According to rVV10, MnSnS4 in P2/m (+3% shear strain between [010] and [001]) has a total magnetic moment per atom of 0.47 Bohr magnetons per atom. According to DFT (r2SCAN), CsNaAu in I4/mmm has a number of electrons in occupied 5p states per Cs atom of 6.0, a barycentre of the filled part of the Cs 5p band referenced to the Fermi energy of -10.81 eV, a number of electrons in occupied 5d states per Au atom of 9.9 and a barycentre of the filled part of the Au 5d band referenced to the Fermi energy of -4.07 eV. According to DFT (r2SCAN), Ca3LaB24 in Cmmm has an average volume per atom of 10.1 Å³ per atom. At the r2SCAN+U level, Ba2YCr3O8 in P4/mmm shows an average volume per atom of 12.6 Å³ per atom. At the DFT (r2SCAN) level, TaV3Mn4 in Pmmm shows a reflectivity (450 nm) of 50 %, a reflectivity (550 nm) of 48 %, a reflectivity (633 nm) of 49 % and a reflectivity (650 nm) of 49 %. According to DFT (r2SCAN), Au5ZnGa in Cmcm has a number of electrons in occupied 4p states per Ga atom of 2.5 and a barycentre of the filled part of the Ga 4p band referenced to the Fermi energy of -4.04 eV. At the DFT (r2SCAN) level, ScNi2Ir in P4/mmm shows a plasma frequency ωp of 4.83 eV, a Fermi velocity vF (rms) of 4.07 ×10⁵ m/s, a bulk resistivity × electron mean free path of 9.32 ×10⁻¹⁶ Ω m², a lowest plasma frequency ωp of 4.52 eV, a ħω_p (max) of 5.39 eV and a ρλ along the most favorable axis of 7.69 ×10⁻¹⁶ Ω m². Experiment gives Mn3Ir (Pm-3m) an ordered moment of 2.6 μB (L12 (AuCu3 type), for Mn). At the vdW-DF3-opt2 level, L12 Mn3Ir in Pm-3m shows a Mn spin moment of 2.46 μ_B. At the DFT (r2SCAN) level, VPtGa in P-62m shows a spin polarisation in the vicinity of the Fermi level of 73.85 % and a maximum atom-resolved spin moment of 1.850 μ_B. At the DFT-PBEsol level, CdPt2Al in P4/mmm (on the lattice of MgPt2Al) shows a Debye temperature ΘD from the average sound velocity of 276.5 K. According to r2SCAN with spin–orbit coupling, holes in NaZr2(PO4)3 in R-3c has a (S²σ/τ)_max at T = 300 K of 7.2 ×10¹⁰ W/(m K² s), a (S²σ/τ)_max at T = 600 K of 13 ×10¹⁰ W/(m K² s) and a (S²σ/τ)_max at T = 900 K of 13 ×10¹⁰ W/(m K² s). At the DFT (r2SCAN) level, TaMoIr6 in P-6m2 shows a Fermi-level DOS projected onto Ta 5d orbitals (per eV per Ta atom) of 0.15, a Fermi-level DOS projected onto Mo 4d orbitals (per eV per Mo atom) of 0.61 and a Fermi-level DOS projected onto Ir 5d orbitals (per eV per Ir atom) of 0.41. According to DFT (r2SCAN), HfWMn in Imma has a second-order elastic constant C11 of 321 GPa, a second-order elastic constant C12 of 108 GPa, a second-order elastic constant C13 of 101 GPa, a second-order elastic constant C22 of 376 GPa, a second-order elastic constant C23 of 140 GPa and a second-order elastic constant C33 of 272 GPa. At the r2SCAN+rVV10 with HSE06 band edges level, F on Se's site in Cd3Te2Se in Cc shows a (+1/-1) level relative to the valence band maximum of 1.27 eV and a (+1/-1) level's depth below the conduction band minimum of 0.20 eV. At the r2SCAN+U level, InWO4 in P21/c shows an In rms displacement from equilibrium along a, ⟨u_a²⟩^(1/2), at 298 K of 0.072 Å, an rms displacement of In along the b axis at 298 K of 0.073 Å, a root-mean-square displacement of indium along the c axis at 298 K of 0.065 Å, a W rms displacement from equilibrium along a, ⟨u_a²⟩^(1/2), at 298 K of 0.057 Å, an rms displacement of W along the b axis at 298 K of 0.058 Å and a root-mean-square displacement of tungsten along the c axis at 298 K of 0.057 Å. According to DFT (r2SCAN), HfTaGa in Ima2 has a small-sphere absorption in water over the 400–700 nm range of 14 μm²/μm³ and a small-sphere absorption in water over the 700–1350 nm range of 4.8 μm²/μm³.